First-principles data

crystal; symmetry; functional; result
TiCo5Ga2; I4/mmm; r2SCAN meta-GGA; "Ga 4p electron count per atom (filled states) 2.6; normalized first moment of the occupied Ga 4p projected density of states about EF -4.27 eV"
C8H12Cl2O4; P2_1/c; r2SCAN+rVV10; "C 2p electron count per atom (filled states) 2.7; barycentre of the filled part of the C 2p band referenced to the valence band edge Ev -4.32 eV; H 1s electron count per atom (filled states) 0.7; barycentre of the filled part of the H 1s band referenced to the valence band edge Ev -4.34 eV; O 2p electron count per atom (filled states) 4.5; barycentre of the filled part of the O 2p band referenced to the valence band edge Ev -2.92 eV"
LaCuZr2N4; Cmcm; r2SCAN meta-GGA; "La 5d electron count per atom (filled states) 1.5; barycentre of the filled part of the La 5d band referenced to the valence band edge Ev -3.32 eV; La 4f electron count per atom (filled states) 0.3; barycentre of the filled part of the La 4f band referenced to the valence band edge Ev -2.14 eV; Cu 3d electron count per atom (filled states) 9.4; barycentre of the filled part of the Cu 3d band referenced to the valence band edge Ev -2.96 eV"
La2SbN; Pnma; r2SCAN+rVV10; "Sb 5p electron count per atom (filled states) 3.8; barycentre of the filled part of the Sb 5p band referenced to the valence band edge Ev -1.57 eV; N 2p electron count per atom (filled states) 3.8; barycentre of the filled part of the N 2p band referenced to the valence band edge Ev -2.44 eV"
C4H5O3F3; P-1; r2SCAN+rVV10; "F 2p electron count per atom (filled states) 5.3; barycentre of the filled part of the F 2p band referenced to the valence band edge Ev -5.09 eV"
Sc3RhC4; C2/m; r2SCAN meta-GGA; "Sc 3d electron count per atom (filled states) 1.8; normalized first moment of the occupied Sc 3d projected density of states about EF -3.09 eV; Rh 4d electron count per atom (filled states) 8.0; normalized first moment of the occupied Rh 4d projected density of states about EF -3.31 eV; C 2p electron count per atom (filled states) 3.3; normalized first moment of the occupied C 2p projected density of states about EF -4.58 eV"
YPt2In7; I4/mmm; r2SCAN meta-GGA; "Y 4d electron count per atom (filled states) 2.4; normalized first moment of the occupied Y 4d projected density of states about EF -2.35 eV; Pt 5d electron count per atom (filled states) 9.0; normalized first moment of the occupied Pt 5d projected density of states about EF -3.61 eV; In 5s electron count per atom (filled states) 1.1; normalized first moment of the occupied In 5s projected density of states about EF -5.86 eV"
Np2N; P-3m1; r2SCAN meta-GGA; "Np 6d electron count per atom (filled states) 1.9; normalized first moment of the occupied Np 6d projected density of states about EF -3.59 eV; Np 5f electron count per atom (filled states) 4.4; normalized first moment of the occupied Np 5f projected density of states about EF -1.43 eV; N 2p electron count per atom (filled states) 3.7; normalized first moment of the occupied N 2p projected density of states about EF -4.12 eV"
Ra3CdGe2O8; P-3m1; r2SCAN meta-GGA; "Cd 4d electron count per atom (filled states) 10; barycentre of the filled part of the Cd 4d band referenced to the valence band edge Ev -6.29 eV; Ge 4s electron count per atom (filled states) 0.5; barycentre of the filled part of the Ge 4s band referenced to the valence band edge Ev -6.13 eV; Ge 4p electron count per atom (filled states) 1.0; barycentre of the filled part of the Ge 4p band referenced to the valence band edge Ev -3.09 eV"
Li2ScSbO; P4/mmm; r2SCAN meta-GGA; "O 2p electron count per atom (filled states) 5.2; normalized first moment of the occupied O 2p projected density of states about EF -4.56 eV"
KNaAl2O(AsO4)2; Pnma; r2SCAN meta-GGA; "As 4p electron count per atom (filled states) 1.2; barycentre of the filled part of the As 4p band referenced to the valence band edge Ev -4.65 eV; O 2p electron count per atom (filled states) 5.1; barycentre of the filled part of the O 2p band referenced to the valence band edge Ev -2.30 eV"
HgSn2I4; R-3m; r2SCAN+rVV10; "Hg 5d electron count per atom (filled states) 10; barycentre of the filled part of the Hg 5d band referenced to the valence band edge Ev -4.79 eV; Sn 5s electron count per atom (filled states) 2.0; barycentre of the filled part of the Sn 5s band referenced to the valence band edge Ev -5.76 eV; Sn 5p electron count per atom (filled states) 1.7; I 5p electron count per atom (filled states) 5.2"
C14H14F6N2O6S2; P-1; r2SCAN+rVV10; "N 2p electron count per atom (filled states) 3.5; barycentre of the filled part of the N 2p band referenced to the valence band edge Ev -6.24 eV; S 3p electron count per atom (filled states) 1.4; barycentre of the filled part of the S 3p band referenced to the valence band edge Ev -5.71 eV; F 2p electron count per atom (filled states) 5.1; barycentre of the filled part of the F 2p band referenced to the valence band edge Ev -5.57 eV"
Zr3Pd2CuZn3; P-62m; r2SCAN meta-GGA; "Zn 3d electron count per atom (filled states) 9.9; normalized first moment of the occupied Zn 3d projected density of states about EF -7.22 eV"
HgTaS2; R-3m; r2SCAN+rVV10; "Hg 5d electron count per atom (filled states) 10; normalized first moment of the occupied Hg 5d projected density of states about EF -5.90 eV; Ta 5d electron count per atom (filled states) 3.8; S 3p electron count per atom (filled states) 4.5; normalized first moment of the occupied S 3p projected density of states about EF -4.26 eV"
ScAsTe; P4/nmm; r2SCAN meta-GGA; "Sc 3d electron count per atom (filled states) 1.9; normalized first moment of the occupied Sc 3d projected density of states about EF -2.26 eV; As 4s electron count per atom (filled states) 1.7; normalized first moment of the occupied As 4s projected density of states about EF -10.86 eV; As 4p electron count per atom (filled states) 3.5; normalized first moment of the occupied As 4p projected density of states about EF -3.33 eV"
YSc2HfAs4; P2/m; r2SCAN meta-GGA; "As 4p electron count per atom (filled states) 4.0; normalized first moment of the occupied As 4p projected density of states about EF -3.34 eV"
RbCaYBr6; P-31c; r2SCAN+rVV10; "Rb 4p electron count per atom (filled states) 6.0; barycentre of the filled part of the Rb 4p band referenced to the valence band edge Ev -8.69 eV; Y 4d electron count per atom (filled states) 1.7; Br 4p electron count per atom (filled states) 5.6; barycentre of the filled part of the Br 4p band referenced to the valence band edge Ev -0.94 eV"
C2H2O4·2H2O; P21/c; r2SCAN+rVV10; "C 2p electron count per atom (filled states) 1.9; barycentre of the filled part of the C 2p band referenced to the valence band edge Ev -6.29 eV; H 1s electron count per atom (filled states) 0.4; barycentre of the filled part of the H 1s band referenced to the valence band edge Ev -7.06 eV; O 2p electron count per atom (filled states) 4.8; barycentre of the filled part of the O 2p band referenced to the valence band edge Ev -3.46 eV"
Sc3Cu2Ag; P4/mmm; r2SCAN meta-GGA; "Sc 3d electron count per atom (filled states) 1.9; normalized first moment of the occupied Sc 3d projected density of states about EF -1.83 eV; Cu 3d electron count per atom (filled states) 9.7; normalized first moment of the occupied Cu 3d projected density of states about EF -3.36 eV; Ag 4d electron count per atom (filled states) 9.7; normalized first moment of the occupied Ag 4d projected density of states about EF -5.38 eV"
Pb2Cd(BO3)2; C2/m; r2SCAN meta-GGA; "B 2p electron count per atom (filled states) 1.0; barycentre of the filled part of the B 2p band referenced to the valence band edge Ev -4.56 eV; O 2p electron count per atom (filled states) 5.0; barycentre of the filled part of the O 2p band referenced to the valence band edge Ev -2.87 eV"
Cr3Ni6Rh2; P-1; r2SCAN meta-GGA; "Cr 3d electron count per atom (filled states) 5.0; normalized first moment of the occupied Cr 3d projected density of states about EF -2.26 eV; Ni 3d electron count per atom (filled states) 8.8; normalized first moment of the occupied Ni 3d projected density of states about EF -2.02 eV; Rh 4d electron count per atom (filled states) 8.3; normalized first moment of the occupied Rh 4d projected density of states about EF -3.30 eV"
Zr4FePt; P4/mcc; r2SCAN meta-GGA; "Zr 4d electron count per atom (filled states) 3.1; normalized first moment of the occupied Zr 4d projected density of states about EF -1.54 eV; Fe 3d electron count per atom (filled states) 6.8; normalized first moment of the occupied Fe 3d projected density of states about EF -2.35 eV; Pt 5d electron count per atom (filled states) 8.8; normalized first moment of the occupied Pt 5d projected density of states about EF -4.23 eV"
NdZnSbO; P4/nmm; r2SCAN meta-GGA; "Nd 5d electron count per atom (filled states) 1.4; barycentre of the filled part of the Nd 5d band referenced to the valence band edge Ev -4.60 eV; Zn 3d electron count per atom (filled states) 10; barycentre of the filled part of the Zn 3d band referenced to the valence band edge Ev -7.83 eV; Sb 5s electron count per atom (filled states) 1.7; barycentre of the filled part of the Sb 5s band referenced to the valence band edge Ev -9.59 eV"